DFT results

MoFeP₂ (space group #194) | r2SCAN | unit cell volume (Z = 2) 107.3 Å³